Computed values

## C10H12Cl2CuN4O2 (P-1)
r2SCAN+rVV10 results
volume of the conventional unit cell: 642.3 Å³
number of formula units Z: 2

## Nb9Ta2 (C2/m, No. 12)
DFT (r2SCAN) results
volume of the conventional unit cell: 396.6 Å³
number of formula units Z: 2
volume per atom: 18.03 Å³

## Cu2AgPTe4 (P1, No. 1)
PET-OMat-S (machine-learned potential) results
volume of the conventional unit cell: 439.6 Å³
number of atoms in the cell: 16
volume per atom: 27.48 Å³

## Nb2MoNi (P4/mmm)
DFT (r2SCAN) results
volume of the conventional unit cell: 62.14 Å³
number of atoms in the cell: 4

## ZnTe (zinc telluride) (P3m1, No. 156)
Stillinger-Weber (force field) results
volume of the conventional unit cell: 454.2 Å³
number of atoms in the cell: 16

## NiO (Fm-3m)
r2SCAN+rVV10 results
remark: doubtful
volume of the conventional unit cell (8 atoms): 72.89 Å³

## AuLi2P (C2/c, No. 15)
r2SCAN+rVV10 results
volume of the conventional unit cell: 283.7 Å³
number of formula units Z: 4

## Cd5Be3S7Te (Cm)
hybrid DFT (HSE06) results
volume of the conventional unit cell: 693.5 Å³
number of formula units Z: 2

## Ca3Rh2Si2 (Pbcm)
DFT (r2SCAN) results
volume of the conventional unit cell: 586.0 Å³
number of formula units Z: 4
volume per atom: 20.93 Å³

## Ga18In17MnAs35Se (Pm, No. 6)
r2SCAN+rVV10 results
volume of the conventional unit cell (72 atoms): 1811 Å³

## NaAgSeTe2 (C2/c)
DFT-PBEsol results
volume of the conventional unit cell (20 atoms): 573.6 Å³

## CuMgF4 (P21/c, No. 14)
DFT-PBEsol results
volume of the conventional unit cell: 134.2 Å³
number of atoms in the cell: 12